Calculated properties

PET-OMat-S (machine-learned potential) predicts that ordered ZrAs$_{0.25}$P$_{1.75}$ (Pm) has a volume of the conventional unit cell (12 atoms) of 206.1 Å³. HSE06 predicts that molybdenum vanadium carbide (Mo$_{2}$VC$_{2}$) (R$\bar{3}$m) has a unit cell volume (hexagonal axes) of 161.7 Å³ and a number of formula units Z of 3. r²SCAN predicts that Li$_{4}$SiO$_{4}$ (Cmcm) has a unit-cell volume (36 atoms) of 321.1 Å³. r²SCAN gives Cu2I3 (Cc) a unit-cell volume of 620.9 Å³, a number of formula units Z of 4 and a volume per atom of 31.04 Å³. MACE-MPA-0 (machine-learned potential) predicts that Pt2PdNiSi4 (Pm) has a volume of the unit cell of 114.7 Å³, a number of atoms in the cell of 8 and a volume per atom of 14.34 Å³. r²SCAN predicts that the Pr-Ti-Ir compound PrTi$_{2}$Ir$_{2}$ (I4/mmm) has a unit-cell volume (10 atoms) of 198.0 Å³ and a volume per atom of 19.80 Å³. HSE06 predicts that copper cobalt iodide (Cu$_{2}$CoI$_{4}$) (I$\bar{4}$2m) has a cell volume V of 453.2 Å³ and a number of formula units Z of 2. MACE-MPA-0 (machine-learned potential) gives cobalt iron nitride (CoFe$_{3}$N$_{4}$) (Pmm2) a unit cell volume (8 atoms) of 75.26 Å³. GGA-PBEsol gives the Fe-Co-Ga compound FeCo$_{2}$Ga (Fm$\bar{3}$m) a conventional cell volume (Z = 4) of 178.5 Å³. r2SCAN+rVV10 gives GaOHF$_{2}$ (C2) a unit-cell volume (Z = 4) of 188.8 Å³. r²SCAN predicts that Mg$_{2}$CaAsN (C2/m) has a volume of the conventional unit cell of 424.9 Å³ and a number of formula units Z of 4. GGA-PBEsol gives calcium nickel silver germanide (CaNiAgGe) (P4/nmm) a unit cell volume (8 atoms) of 152.8 Å³.